DFT results

CrVO4 (space group P2/c) by r2SCAN+U => field gradient Vzz (Cr) -0.30 ×10²¹ V/m², field gradient's asymmetry (Cr) 0.94, quadrupole coupling size (Cr) 1.09 MHz, highest NQR line (Cr) 0.620 MHz, field gradient Vzz (V) 3.78 ×10²¹ V/m², field gradient's asymmetry (V) 0.97
Al2InSc8 (space group No. 71) by r2SCAN => field gradient Vzz (In) -2.13 ×10²¹ V/m², field gradient's asymmetry (In) 0.43, quadrupole coupling size (In) 39.8 MHz, highest NQR line (In) 6.54 MHz, field gradient Vzz (Al) 1.62 ×10²¹ V/m², field gradient's asymmetry (Al) 0.89
CdFe2O4 spinel ferrite by r2SCAN+U => field gradient Vzz (Cd) 0.57 ×10²¹ V/m², field gradient's asymmetry (Cd) 0.15, field gradient Vzz (Fe) -3.99 ×10²¹ V/m², field gradient's asymmetry (Fe) 0.10, field gradient Vzz (O) 0.77 ×10²¹ V/m², field gradient's asymmetry (O) 0.53
B3Cu2Ir3Ru (space group No. 38) by r2SCAN => field gradient Vzz (Ru) -3.35 ×10²¹ V/m², field gradient's asymmetry (Ru) 0.65, quadrupole coupling size (Ru) 37.3 MHz, highest NQR line (Ru) 10.5 MHz
Ba6Au3IBr2 (space group C2/m) by r2SCAN+rVV10 => field gradient Vzz (I) -0.70 ×10²¹ V/m², field gradient's asymmetry (I) 0.37, quadrupole coupling size (I) 11.6 MHz, highest NQR line (I) 3.39 MHz, field gradient Vzz (Br) 0.40 ×10²¹ V/m², field gradient's asymmetry (Br) 0.67
NaPSi (space group No. 63) by r2SCAN => field gradient Vzz (Na) 0.53 ×10²¹ V/m², field gradient's asymmetry (Na) 0.47, quadrupole coupling size (Na) 1.34 MHz, highest NQR line (Na) 0.691 MHz, field gradient Vzz (Si) -1.22 ×10²¹ V/m², field gradient's asymmetry (Si) 0.01
HfTi2Ni2Pd2As4 (space group Pm) by r2SCAN => field gradient Vzz (Hf) -11.9 ×10²¹ V/m², field gradient's asymmetry (Hf) 0.72, quadrupole coupling size (Hf) 969 MHz, highest NQR line (Hf) 196 MHz
BaNOY (space group No. 29) by r2SCAN => field gradient Vzz (O) 0.87 ×10²¹ V/m², field gradient's asymmetry (O) 0.79, quadrupole coupling size (O) 0.539 MHz, highest NQR line (O) 0.148 MHz, field gradient Vzz (N) -1.15 ×10²¹ V/m², field gradient's asymmetry (N) 0.95
Au9Ga2La3 (space group No. 71) by r2SCAN => field gradient Vzz (Ga) -4.84 ×10²¹ V/m², field gradient's asymmetry (Ga) 0.27, quadrupole coupling size (Ga) 20.0 MHz, highest NQR line (Ga) 10.1 MHz
Ca2Au3AlGe4 (space group P-4m2) by r2SCAN => field gradient Vzz (Ca) 1.42 ×10²¹ V/m², field gradient's asymmetry (Ca) 0.06, quadrupole coupling size (Ca) 1.40 MHz, highest NQR line (Ca) 0.300 MHz, field gradient Vzz (Al) -1.64 ×10²¹ V/m², field gradient's asymmetry (Al) 0.00
CoLa2Sr (space group No. 166) by r2SCAN => field gradient Vzz (Sr) -0.68 ×10²¹ V/m², field gradient's asymmetry (Sr) 0.00, quadrupole coupling size (Sr) 5.00 MHz, highest NQR line (Sr) 0.833 MHz, field gradient Vzz (La) 2.32 ×10²¹ V/m², field gradient's asymmetry (La) 0.00
Cl2F4Rb2Te (space group No. 139) by r2SCAN+rVV10 => field gradient Vzz (Rb) -6.69 ×10²¹ V/m², field gradient's asymmetry (Rb) 0.00, quadrupole coupling size (Rb) 21.6 MHz, highest NQR line (Rb) 10.8 MHz, field gradient Vzz (Te) -12.2 ×10²¹ V/m², field gradient's asymmetry (Te) 0.00